First-principles data

DFT (PBEsol) run on TlInTi2S6 in Pmm2, No. 25 finished: unit cell volume (Z = 1) = 225.8 Å³
r2SCAN meta-GGA run on ScSb2S4I in P4/mmm, No. 123 finished: unit cell volume (8 atoms) = 253.2 Å³, volume per atom = 31.66 Å³
r2SCAN+rVV10 run on PtBi2 in P-3m1, No. 164 finished: unit cell volume = 79.53 Å³, number of atoms in the cell = 3
SevenNet-0 (machine-learned potential) run on CdO in Fm-3m, No. 225 finished: unit cell volume = 109.5 Å³, number of atoms in the cell = 8
r2SCAN+rVV10 run on C15H12ClNO5 in P-1, No. 2 finished: unit cell volume (68 atoms) = 675.9 Å³, volume per atom = 9.940 Å³
PET-OMAD-S (machine-learned potential) run on HfTiB4 in P6/mmm finished: unit cell volume = 54.40 Å³, number of formula units Z = 1
HSE06 hybrid DFT run on Li2CuAlSiS5 in C2221, No. 20 finished: unit cell volume (Z = 4) = 761.6 Å³
r2SCAN meta-GGA run on NaAg4F7 in P1 finished: unit cell volume = 167.6 Å³, number of atoms in the cell = 12, volume per atom = 13.97 Å³